At the r²SCAN+U+rVV10 level, manganese rhenium oxide (MnRe2O8) in C2/m shows a net moment of 0.00 μB/formula unit. According to DFT (r2SCAN), the Ti-Mo-Ir compound Ti3MoIr2 in P-3m1 has a net moment of 0.00 μB/formula unit. According to DFT (r2SCAN), MnRuRhGe in F-43m (remark: other calculations of this phase find no net moment) has a net moment of 4.09 μB/formula unit. According to r²SCAN+rVV10, cubic La2O3 has a net moment of 0.00 μB/formula unit. At the DFT (r2SCAN) level, K2SrV2O7 in I4/mmm shows a net moment of 0.00 μB/formula unit. According to DFT (r2SCAN), La21Fe8C12Sb7 in Fm-3m has a net moment of 0.00 μB/formula unit. At the DFT (LDA) level, ilmenite-type TiSnO3 in R-3 shows a net moment of 0.00 μB/formula unit. According to PBE+U, AgNiTiO4 in Imma (remark: another spin order may be lower) has a net moment of 1.01 μB/formula unit. According to TM, Hf2MoSnTe6S2 in P2/m (remark: another spin order may be lower) has a net moment of 2.2 μB/formula unit. At the HISS level, titanium vanadium tin sulfide (TiV2SnS8) in P2/m (remark: another spin order may be lower) shows a net moment of 2.07 μB/formula unit. At the DFT-PBEsol level, Ti3V2WRh3Ga3 in Imm2 (remark: another spin order may be lower) shows a net moment of 7.11 μB/formula unit. According to DFT-PBEsol, Ba6Mn2N6O in R-3 (remark: doubtful; another spin order may be lower) has a net moment of 2.00 μB/formula unit. According to DFT (r2SCAN), iron aluminum nitride (FeAlN2) in Pna2_1 has a net moment of 0.00 μB/formula unit. According to PW91, NaRu3Si2 in P6/mmm (remark: another spin order may be lower) has a net moment of 1.32 μB/formula unit. At the DFT (r2SCAN) level, the W-Al compound W4Al in I4/m shows a net moment of 0.00 μB/formula unit. At the DFT (r2SCAN) level, titanium niobium nitride (TiNbN2) in P6_3/mmc (remark: the magnetic order is undecided) shows a net moment of 0.00 μB/formula unit.